DFT results

Q: What does PBE+D3(BJ) give for an ultrathin sheet of TiS2 in P-3m1 (2 layers thick)?
A: The cleaving energy is 0.56 J/m^2.

Q: What does MACE-MPA-0+D3(BJ) (machine-learned potential) give for a sheet of Cd3HgCl5Br3 in Cm (1 layer)?
A: The cleaving energy is 0.18 J/m^2.

Q: What does r2SCAN+rVV10 give for a sheet of 6R-PbI2 in R-3m (2 layers)?
A: The cleaving energy is 0.18 J/m^2.

Task: estimate the r2SCAN+D3(BJ) result for an ultrathin sheet of SnSSe in Pm (1L).
Answer: cleaving energy 0.28 J/m^2